DFT results

At the r2SCAN+rVV10 level, K2LaBr5 (space group Pnma) shows a shortest La–Br bond length of 2.97 Å and a shortest K–Br bond length of 3.30 Å.
According to DFT-r2SCAN, the Zr-Ag-Au compound ZrAg2Au (space group No. 119) has a ρλ product along the least favorable axis of 17.7 ×10⁻¹⁶ Ω m².
At the HSE06+BSE level, KSeO4 (space group No. 2) shows a lowest direct exciton binding energy of 3.256 eV and an excitation energy of the lowest-lying bright excitonic state of 4.124 eV.
According to r2SCAN+rVV10, hexagonal LaCl3 (T/K = 600) has a 3rd-order/2nd-order force ratio in percent for thermal displacements with classical statistics of 25, a percent 4-phonon contribution to τ⁻¹ of heat-carrying phonons of 9 and a 100 × κ_C/(κ_P + κ_C) of 17.
According to r2SCAN + SOC, holes in NbO2 (niobium oxide) (space group No. 14) (remark: The undoped crystal's own electrons and holes change the coefficient by 10 μV/K or more up to 10¹⁸ per cm³ at 300 K, up to 10²⁰ at 600 K and up to 10²¹ at 900 K, and the second set's often at heavier doping and lower temperature too. Those values, of which some even have their sign reversed, hang on the gap, and on giving electrons and holes the same relaxation time. r2SCAN usually makes a gap too narrow. HSE06 gives these bands a gap of 0.99 eV) has a Seebeck coefficient at 600 K and a carrier concentration of 1e+18 cm⁻³ of -205 uV/K, a Seebeck coefficient at 600 K and a carrier concentration of 1e+19 cm⁻³ of -161 uV/K, a Seebeck coefficient at 600 K and a carrier concentration of 1e+20 cm⁻³ of 216 uV/K and a Seebeck coefficient at 600 K and a carrier concentration of 1e+21 cm⁻³ of 214 uV/K.
According to DFT-HSE06, CsTlCo2Cl8 (cesium thallium cobalt chloride) (space group No. 2) has a calculated E_g (direct) of 2.03 eV and a calculated fundamental gap including spin–orbit effects of 2.01 eV.
According to r2SCAN with HSE06 band edges, As on W's site in NaW2O5(AsO4) (space group P212121) (site 4a at 0.11 0.11 0.65) (remark: further charges may be stable) has an E(2+/0) - E_VBM of 1.12 eV, an E_CBM - E(2+/0) of 2.10 eV, an E(0/-) - E_VBM of 1.72 eV and an E_CBM - E(0/-) of 1.50 eV.
At the DFT-r2SCAN level, the Cu-Zn-Al compound Cu5Zn2Al (space group No. 139) shows a second-order elastic constant C11 of 178 GPa, a second-order elastic constant C12 of 112 GPa, a second-order elastic constant C13 of 137 GPa, a second-order elastic constant C33 of 155 GPa, a second-order elastic constant C44 of 97.5 GPa and a second-order elastic constant C66 of 75.3 GPa.
According to DFT-r2SCAN, LiBa2AlGe2 (space group Ibam) has an interband part of Im ε(ω) at a photon energy of 3 eV of 14 and an interband part of Im ε(ω) at a photon energy of 5 eV of 6.1.
At the DFT-HSE06 level, a substitutional hafnium impurity at the strontium site in cubic TiSrO3 (space group No. 221) (1/8 substitution) (remark: doubtful: the moment doesn't fit the electron count, so bands are partly filled on this k-mesh) shows a calculated largest energy gap near the Fermi level of 3.475 eV, a calculated energy gap between occupied and unoccupied states of 0.000 eV, a total spin moment per cell of 0.523 Bohr magnetons and a max. atomic spin moment m_s of 0.083 Bohr magnetons. In experiments on undoped TiSrO3 (cubic perovskite, Pm-3m), the band gap is 3.2 eV.
According to DFT-PBEsol, Mo substituting for Ta in TaIr2Cu (space group P4/mmm) (1 in 8) has a substitutional energy of 2.05 eV.
According to r2SCAN with HSE06 band edges, antisite silicon on the magnesium sublattice in olivine-type Mg2SiSe4 (crystallographic site 4a located at 0, 0, 0) has a no. of unpaired e⁻ (charge +2) of 0.00, a no. of unpaired e⁻ (charge +1) of 1 and a no. of unpaired e⁻ (charge 0) of 0.00.
At the PET-OMat-S+D3(BJ) (machine-learned potential) level, AlIn3Se8 (space group Cm) shows a formation energy from the elements of -0.43 eV/atom.
At the r2SCAN + SOC level, CB electrons in ZrMo2O8 (zirconium molybdenum oxide) (space group No. 12) shows a Seebeck coefficient at 900 K and a carrier concentration of 1e+18 cm⁻³ of -719 uV/K, a Seebeck coefficient at 900 K and a carrier concentration of 1e+19 cm⁻³ of -522 uV/K, a Seebeck coefficient at 900 K and a carrier concentration of 1e+20 cm⁻³ of -327 uV/K and a Seebeck coefficient at 900 K and a carrier concentration of 1e+21 cm⁻³ of -157 uV/K.
At the r2SCAN+rVV10 with HSE06 band edges level, a substitutional nitrogen impurity at the sulfur site in TlBiS2 (thallium bismuth sulfide) (space group No. 166) shows an E(0/-) - E_VBM of 0.00 eV and an E_CBM - E(0/-) of 0.83 eV.
According to DFT-r2SCAN, ZnCuAgGeTe4 (space group No. 82) (+1.5% biaxial (001) strain at constant perpendicular cell length) has a lowest ω_opt(Γ) (< 0 if imaginary) of 44.20 cm^-1.